Computed values

1. Zr2WNbS8 [P3m1, No. 156]: r²SCAN+D3(BJ) volume of the unit cell (12 atoms) 246.3 Å³
2. Ni2CoTa [Fmmm, No. 69]: HSE06 conventional cell volume 188.8 Å³, number of atoms in the cell 16, volume per atom 11.80 Å³
3. Lu2SbAs [R-3m]: PET-MAD-S 1.6 (machine-learned potential) volume of the conventional unit cell (hexagonal axes) 299.3 Å³, number of atoms in the cell 12
4. Cs2Sb2STe3 [P1, No. 1]: PET-MAD-S 1.6 (machine-learned potential) cell volume V 356.6 Å³, number of atoms in the cell 8
5. CuAl [Pm-3m, No. 221]: EAM (force field) conventional cell volume 22.91 Å³, number of atoms in the cell 2
6. Pu2CeNaSe4 [P2/m, No. 10]: r²SCAN+rVV10 unit cell volume (8 atoms) 209.6 Å³
7. ordered Bi2Te1.5S1.5 [Cm, No. 8]: r²SCAN+D3(BJ) unit cell volume (20 atoms) 621.9 Å³
8. HgHf2B3 [P-3m1, No. 164]: r2SCAN unit-cell volume (Z = 2) 152.3 Å³, volume per atom 12.69 Å³
9. ordered Hf0.125Ti0.125Zr0.75 [Cmmm, No. 65]: HSE06 unit cell volume 358.3 Å³, number of atoms in the cell 16
10. LaSb2O4I [P4/mmm]: r²SCANh cell volume V (Z = 1) 146.0 Å³, volume per atom 18.25 Å³
11. GaAg2SrSi [I4mm, No. 107]: PET-OMat-S (machine-learned potential) volume of the conventional unit cell (10 atoms) 214.7 Å³
12. InLa5Se4 [I4/m, No. 87]: r²SCAN+rVV10 unit cell volume 592.2 Å³, number of formula units Z 2
13. LBO (LBO): SCAN unit cell volume (Z = 4) 317.2 Å³, volume per atom 8.810 Å³
14. SnMg2SiN4 [I-42m, No. 121]: r2SCAN volume of the unit cell 193.0 Å³, number of atoms in the cell 16, volume per atom 12.06 Å³
15. MoRuGe [P-6m2]: r2SCAN volume of the unit cell 43.46 Å³, number of formula units Z 1
16. GeTiO3 [P4mm, No. 99]: PBEsol conventional cell volume 61.69 Å³, number of atoms in the cell 5
17. cubic Ba2BiTaO6 [Fm-3m]: PBEsol cell volume V (40 atoms) 630.3 Å³, volume per atom 15.76 Å³
18. Mg2Li5N3 [R3m, No. 160]: r2SCAN unit cell volume (hexagonal axes) 310.2 Å³, number of formula units Z 3, volume per atom 10.34 Å³
19. HfTi3Zn2 [P4mm]: LDA unit-cell volume 95.90 Å³, number of formula units Z 1
20. Ta4Pt4Si3Ge [Cm]: SOGGA unit cell volume 365.3 Å³, number of formula units Z 2
21. InNi4Mg [F-43m, No. 216]: r2SCAN unit-cell volume 314.9 Å³, number of formula units Z 4
22. Ge2O3S [C2, No. 5]: r2SCAN unit-cell volume 215.0 Å³, number of formula units Z 2, volume per atom 17.92 Å³
23. Mn2BaP2 [I4/mmm, No. 139]: r2SCAN volume of the unit cell (10 atoms) 213.3 Å³
24. Zn2PdBa2 [C2/m, No. 12]: r2SCAN volume of the unit cell (Z = 4) 604.6 Å³, volume per atom 30.23 Å³